With PET-OMAD-S (machine-learned potential), we obtain for BiCo<sub>2</sub>MgO<sub>6</sub> (space group R3, rhombohedral) a volume of the unit cell (hexagonal axes) of 298.4 Å³ and a number of formula units Z of 3.
Calculations on Mg4AgCu (space group I422) with DFT (PBEsol) yield a volume of the unit cell of 227.3 Å³, a number of atoms in the cell of 12 and a volume per atom of 18.95 Å³.
Calculations on Cs4Hf3O7(O2) (space group P-1) with r2SCAN meta-GGA yield a volume of the unit cell of 634.2 Å³ and a number of atoms in the cell of 32.
With rev-vdW-DF2, we obtain for Si<sub>15</sub>As<sub>16</sub>P<sub>2</sub>S<sub>15</sub> (space group P1, triclinic) a volume of the unit cell of 1097 Å³ and a number of atoms in the cell of 48.
Calculations on LiCsO (space group Cmce, orthorhombic) with HSE06 hybrid DFT yield a volume of the unit cell of 565.0 Å³, a number of formula units Z of 8 and a volume per atom of 23.54 Å³.
Calculations on Nb<sub>2</sub>AsP (space group P-6m2, hexagonal) with DFT (PBEsol) yield a volume of the unit cell of 65.32 Å³ and a number of atoms in the cell of 4.
With r2SCAN meta-GGA, we obtain for Bi<sub>2</sub>MnMgCa (space group P-3m1, trigonal) a volume of the unit cell of 291.8 Å³ and a number of atoms in the cell of 10.
Calculations on spinel Zr<sub>2</sub>CuS<sub>4</sub> with r2SCAN+rVV10 yield a volume of the unit cell of 1114 Å³ and a number of atoms in the cell of 56.
With r2SCAN+U, we obtain for CoLi<sub>2</sub>F<sub>5</sub> (space group C2/m, monoclinic) a volume of the unit cell (Z = 2) of 176.3 Å³.
With DFT-LDA, we obtain for Ga4AsP2Bi (space group P-42m) a volume of the unit cell (Z = 1) of 184.7 Å³.
Calculations on ScHoS<sub>3</sub> (space group R32, rhombohedral) with DFT (PBEsol) yield a volume of the unit cell (hexagonal axes) of 671.4 Å³, a number of formula units Z of 6 and a volume per atom of 22.38 Å³.
With DFT (PBE), we obtain for ScY<sub>4</sub>Ge<sub>3</sub> (space group P-31m, trigonal) a volume of the unit cell (Z = 2) of 386.4 Å³.
With PET-MAD-S 1.6 (machine-learned potential), we obtain for Pt<sub>5</sub>Ba (space group P6/mmm, hexagonal) a volume of the unit cell of 115.8 Å³ and a number of atoms in the cell of 6.
With DFT (PBEsol), we obtain for double perovskite Cs2AgInBr6 (space group Fm-3m) a volume of the unit cell (Z = 4) of 1301 Å³.
Calculations on NaYBi2O6 (space group R3) with DFT (PBEsol) yield a volume of the unit cell (hexagonal axes) of 445.8 Å³ and a number of formula units Z of 3.
Calculations on AlInAsSb (space group Pm, monoclinic) with DFT (PBE) yield a volume of the unit cell (8 atoms) of 236.9 Å³.
Calculations on Cu<sub>3</sub>AgO<sub>4</sub> (space group P-6m2, hexagonal) with r2SCAN meta-GGA yield a volume of the unit cell of 89.44 Å³, a number of atoms in the cell of 8 and a volume per atom of 11.18 Å³.
Calculations on rock-salt SrS (space group Fm-3m, cubic) with PET-MAD-S 1.6 (machine-learned potential) yield a volume of the unit cell (Z = 4) of 221.3 Å³.
Calculations on AuNiAg<sub>4</sub> (space group P4/mmm, tetragonal) with r2SCAN+rVV10 yield a volume of the unit cell (Z = 1) of 94.84 Å³.
Calculations on L12 Co<sub>3</sub>Ti with DFT (PBE) yield a volume of the unit cell of 46.84 Å³ and a number of atoms in the cell of 4.
Calculations on Bi<sub>2</sub>Ba<sub>4</sub>O (space group I4mm, tetragonal) with r2SCAN meta-GGA yield a volume of the unit cell of 530.0 Å³ and a number of atoms in the cell of 14.
Calculations on ZnCu<sub>2</sub>Ni (space group P4/mmm, tetragonal) with PET-OMAD-S (machine-learned potential) yield a volume of the unit cell of 45.61 Å³ and a number of formula units Z of 1.
Calculations on In (space group Im-3m, cubic) with DFT (PBEsol) yield a volume of the unit cell (2 atoms) of 51.79 Å³.
Calculations on AgAl<sub>5</sub>Ti<sub>2</sub> (space group Amm2, orthorhombic) with HSE06 hybrid DFT yield a volume of the unit cell (16 atoms) of 255.1 Å³.